Computed values

HgZn2S3 (space group Fdd2), vanadium substitutional on zinc, site 8a: 0 0 1.0
functional: r2SCAN with HSE06 band edges
number of unpaired electrons (q = +3): 0.00
number of unpaired electrons (q = +2): 1
number of unpaired electrons (q = +1): 2
number of unpaired electrons (q = 0): 3

inverse spinel MgGa2O4 (space group Imma), Li on Mg's site
functional: r2SCAN with HSE06 band edges
remark: further charges may be stable
number of unpaired electrons (q = 0): 1
number of unpaired electrons (q = -1): 0.00

Si2ON2 (space group Cmc21), S on O's site
functional: r2SCAN with HSE06 band edges
number of unpaired electrons (q = +1): 1
number of unpaired electrons (q = 0): 0.00
number of unpaired electrons (q = -2): 0.00

monoclinic ZnP2, oxygen substitutional on phosphorus, Wyckoff position 4e at (0.08, 0.74, 0.89)
functional: r2SCAN with HSE06 band edges
number of unpaired electrons (q = +1): 0.00
number of unpaired electrons (q = 0): 1
number of unpaired electrons (q = -1): 0.00

Sr4SeS3 (space group C2/m), interstitial sulfur
functional: r2SCAN+rVV10 with HSE06 band edges
number of unpaired electrons (q = +1): 1
number of unpaired electrons (q = 0): 0.00
number of unpaired electrons (q = -2): 0.00

Ca2NF (space group Fd-3m), calcium monovacancy
functional: r2SCAN with HSE06 band edges
number of unpaired electrons (q = -1): 1
number of unpaired electrons (q = -2): 0.00

rock-salt CdS (space group Fm-3m), nickel substitutional on cadmium
functional: r2SCAN with HSE06 band edges
number of unpaired electrons (q = +2): 0.00
number of unpaired electrons (q = +1): 1
number of unpaired electrons (q = 0): 2

sulvanite Cu3VS4 (space group P-43m), copper monovacancy
functional: r2SCAN with HSE06 band edges
number of unpaired electrons (q = 0): 1
number of unpaired electrons (q = -1): 0.00

SrGeO3 (space group P-1), Ge vacancy, site 2i at 0.25 0.79 0.71
functional: r2SCAN with HSE06 band edges
number of unpaired electrons (q = -4): 0.00

AgCuGa2O4 (space group P-6m2), gallium monovacancy
functional: r2SCAN with HSE06 band edges
remark: further charges may be stable
number of unpaired electrons (q = -2): 1
number of unpaired electrons (q = -3): 0.00

Ba2ScO3F (space group I4mm), barium monovacancy, site 2a: 0 0 0
functional: r2SCAN with HSE06 band edges
number of unpaired electrons (q = +2): 0.00
number of unpaired electrons (q = -1): 1
number of unpaired electrons (q = -2): 0.00

Cd3BeS4 (space group I-42m), nickel substitutional on cadmium, site 2a: 0 0 0
functional: r2SCAN with HSE06 band edges
number of unpaired electrons (q = +1): 3
number of unpaired electrons (q = 0): 2
number of unpaired electrons (q = -1): 1

3R-WS2, rhenium substitutional on tungsten
functional: r2SCAN+rVV10 with HSE06 band edges
number of unpaired electrons (q = +1): 0.00
number of unpaired electrons (q = 0): 1
number of unpaired electrons (q = -1): 0.00

Ra2In2O5 (space group Ima2), Ra on In's site, site 4b at 0.25 0.56 0.02
functional: r2SCAN with HSE06 band edges
remark: further charges may be stable
number of unpaired electrons (q = 0): 1
number of unpaired electrons (q = -1): 0.00

Rb2GeS3 (space group C2/m), sulfur monovacancy, Wyckoff position 4i (0.39, 0, 0.59)
functional: r2SCAN+rVV10 with HSE06 band edges
remark: further charges may be stable
number of unpaired electrons (q = +2): 0.00
number of unpaired electrons (q = +1): 1
number of unpaired electrons (q = 0): 0.00

Lu2Mo3O12 (space group Pbcn), Mo on Lu's site
functional: r2SCAN with HSE06 band edges
number of unpaired electrons (q = +3): 0.00
number of unpaired electrons (q = +2): 1
number of unpaired electrons (q = +1): 2
number of unpaired electrons (q = 0): 3